1. Co2PtNiN [P4/mmm, No. 123], at 10 GPa: PBEsol+DMFT linear specific heat coefficient γ 58.15 mJ/(mol K²)
2. V2GaC [P63/mmc, No. 194]: PBEsol+DMFT linear specific heat coefficient γ 6.760 mJ/(mol K²)
3. TiMoCu2 [Imm2, No. 44]: PBEsol+DMFT linear specific heat coefficient γ 14.972 mJ/(mol K²)
4. Co2Ga3 [P-3m1, No. 164]: PBEsol+DMFT linear specific heat coefficient γ 16.480 mJ/(mol K²)
5. PdNiSb (110) surface [F-43m, No. 216], 4.1 Å film: PBEsol+DMFT linear specific heat coefficient γ 5.382 mJ/(mol K²)
6. Mn2Ga2Si [P-3m1], -3% biaxial strain in the (0001) plane: PBEsol+DMFT linear specific heat coefficient γ 49.970 mJ/(mol K²)
7. HfNb3Co8Al4 [Pm-3m, No. 221]: PBEsol+DMFT linear specific heat coefficient γ 106.86 mJ/(mol K²)
8. Ru2Si [Fm-3m]: PBEsol+DMFT linear specific heat coefficient γ 9.804 mJ/(mol K²)
9. RuB [P-6m2, No. 187], -1% biaxial strain in the (10-10) plane: PBEsol+DMFT linear specific heat coefficient γ 1.368 mJ/(mol K²)
10. TiGaSb [P4/nmm, No. 129]: PBEsol+DMFT linear specific heat coefficient γ 8.151 mJ/(mol K²)
11. HfFe4Cu [F-43m, No. 216]: PBEsol+DMFT linear specific heat coefficient γ 141.00 mJ/(mol K²)
12. 2H-NbS2, -0.75% uniaxial strain along [1-100]: PBEsol+DMFT linear specific heat coefficient γ 7.551 mJ/(mol K²) [experiment: unstrained NbS2 (2H, P63/mmc): Sommerfeld coefficient 18 mJ/(mol K²) (approximate value)]